Simulation summary

r²SCAN gives the AuGa/6H-SiC(000-1) contact an interface energy of 1.55 J/m². r²SCAN gives the TaMoN/diamond(001) contact an interface energy of 3.56 J/m².